Q: What does r²SCAN give for hexagonal Sc<sub>2</sub>Pd (space group P-62m, #189)?
A: The nearest-neighbour Sc–Pd distance is 2.58 Å.

Task: estimate the r²SCAN+rVV10 result for monoclinic SrAg<sub>2</sub>Te<sub>2</sub> (space group C2/c, #15).
Answer: nearest-neighbour Ag–Te distance 2.75 Å and nearest-neighbour Sr–Te distance 3.27 Å

Q: What does r²SCAN give for tetragonal Sc<sub>3</sub>Hf<sub>2</sub>Si<sub>4</sub> (space group P4<sub>1</sub>2<sub>1</sub>2, #92)?
A: The shortest Si–Si bond length is 2.49 Å, the nearest-neighbour Hf–Si distance is 2.63 Å and the nearest-neighbour Sc–Si distance is 2.72 Å.

Task: estimate the r²SCAN result for monoclinic GdY<sub>3</sub>(PO<sub>4</sub>)<sub>4</sub> (space group Cm, #8).
Answer: nearest-neighbour P–O distance 1.54 Å, nearest-neighbour Y–O distance 2.31 Å and nearest-neighbour Gd–O distance 2.33 Å

Task: estimate the r²SCAN result for orthorhombic HfTaNb<sub>14</sub> (space group Cmmm, #65).
Answer: shortest Nb–Nb bond length 2.78 Å, nearest-neighbour Hf–Nb distance 2.89 Å and nearest-neighbour Ta–Nb distance 2.89 Å

Q: What does r²SCAN give for orthorhombic Y<sub>5</sub>RhPd<sub>2</sub> (space group Pbam, #55)?
A: The nearest-neighbour Y–Rh distance is 2.71 Å and the nearest-neighbour Y–Pd distance is 2.97 Å.

Task: estimate the r²SCAN result for tetragonal BaSrCa<sub>2</sub>Zn (space group P4/mmm, #123).
Answer: nearest-neighbour Ca–Zn distance 3.01 Å, nearest-neighbour Sr–Zn distance 3.13 Å and nearest-neighbour Ba–Sr distance 4.26 Å

Q: What does r²SCAN give for hexagonal Y<sub>6</sub>RhIn<sub>2</sub> (space group P-62m, #189)?
A: The nearest-neighbour Y–Rh distance is 2.84 Å and the nearest-neighbour Y–In distance is 3.28 Å.

Q: What does r²SCAN give for Mg5Pd6Au (space group Immm)?
A: The nearest-neighbour Mg–Pd distance is 2.66 Å and the nearest-neighbour Pd–Au distance is 2.82 Å.

Q: What does r²SCAN give for orthorhombic RhSbS (space group Pbca, #61)?
A: The nearest-neighbour Rh–S distance is 2.44 Å and the nearest-neighbour Sb–S distance is 2.51 Å.

Task: estimate the r²SCAN result for AuIrSe2 (space group R-3m).
Answer: nearest-neighbour Au–Se distance 2.42 Å and nearest-neighbour Ir–Se distance 2.49 Å

Q: What does r²SCAN give for cubic Rh<sub>2</sub>CuBi (space group Fm-3m, #225)?
A: The nearest-neighbour Rh–Bi distance is 2.73 Å and the nearest-neighbour Rh–Cu distance is 2.73 Å.